Calculations on SnSO4 in P21/c with r2SCAN yield an E above hull of 45 meV/atom, a cohesive energy per atom of 4.39 eV atom⁻¹, a density of 3.92 g/cm^3 and a ΔHf (incl. SOC) of -1.459 eV atom⁻¹. As measured, SnSO4 (Pnma) has a density of 4.15 g/cm³ and a formation enthalpy of -887 kJ/mol.
Calculations on AgMnSbCl6 in P-31c with r2SCAN+U+rVV10 yield an E above hull of 36 meV/atom, a density of 3.70 g/cm^3 and a ΔHf (incl. SOC) of -1.091 eV atom⁻¹.
Calculations on Li3Tl3PdO8 in R-3m, #166 with r2SCAN yield an E above hull of 50 meV/atom, a cohesive energy per atom of 3.65 eV atom⁻¹, a density of 7.90 g/cm^3 and a ΔHf (incl. SOC) of -1.111 eV atom⁻¹.
With r2SCAN+rVV10, we obtain for C6I2F4 in P2_1/c, #14 an E above hull of 348 meV/atom, a cohesive energy per atom of 4.89 eV atom⁻¹, a density of 3.36 g/cm^3 and a ΔHf (incl. SOC) of -0.498 eV atom⁻¹.
With r2SCAN+rVV10, we obtain for ZrSn3F10 in Cmcm an E above hull of 64 meV/atom, a cohesive energy per atom of 4.77 eV atom⁻¹, a density of 5.31 g/cm^3 and a ΔHf (incl. SOC) of -2.962 eV atom⁻¹.
Calculations on Sr2ScNbO6 in C2/m, #12 with r2SCAN yield an E above hull of 0.0 meV/atom, a cohesive energy per atom of 6.53 eV atom⁻¹ and a density of 5.18 g/cm^3.
With r2SCAN, we obtain for BaSrPdO3 in C2/m, #12 an E above hull of 3 meV/atom, a cohesive energy per atom of 4.98 eV atom⁻¹ and a density of 6.45 g/cm^3.
Calculations on Ca4HoO(BO3)3 in Cm, #8 with r2SCAN (remark: 4f levels left out) yield an E above hull of 5 meV/atom and a density of 3.88 g/cm^3.
Calculations on Li2MnBr4 in Cmmm, #65 with r2SCAN+U yield an E above hull of 3 meV/atom and a density of 3.85 g/cm^3.
Calculations on La2GeO4(CO3) in P-1, #2 with r2SCAN yield an E above hull of 0.0 meV/atom, a cohesive energy per atom of 6.32 eV atom⁻¹ and a density of 5.36 g/cm^3.
With r2SCAN, we obtain for Li6Zr6HCl18 in P1 an E above hull of 8 meV/atom, a cohesive energy per atom of 4.18 eV atom⁻¹ and a density of 3.10 g/cm^3.
Calculations on Al2AsS4 in P4/nnc, #126 with r2SCAN yield an E above hull of 61 meV/atom, a cohesive energy per atom of 4.00 eV atom⁻¹ and a density of 2.72 g/cm^3.
With r2SCAN, we obtain for strontium fluoride in P-62m, #189 an E above hull of 33 meV/atom, a cohesive energy per atom of 5.39 eV atom⁻¹ and a density of 4.78 g/cm^3. Experimentally, SrF2 (Fm-3m) has a cohesive energy of 5.28 eV per atom (heats of formation) and a density of 4.2 g/cm³.
Calculations on LiGdS2 in I41/amd with r2SCAN yield an E above hull of 0.0 meV/atom, a cohesive energy per atom of 4.95 eV atom⁻¹ and a density of 4.47 g/cm^3.
Calculations on MnTi2S6 in P-3m1 with r2SCAN+rVV10 yield an E above hull of 1 meV/atom, a cohesive energy per atom of 4.80 eV atom⁻¹ and a density of 3.35 g/cm^3.
With r2SCAN+rVV10, we obtain for RbGd2CuTe4 in Cmcm, #63 an E above hull of 0.0 meV/atom, a cohesive energy per atom of 4.29 eV atom⁻¹, a density of 6.28 g/cm^3 and a ΔHf (incl. SOC) of -1.342 eV atom⁻¹.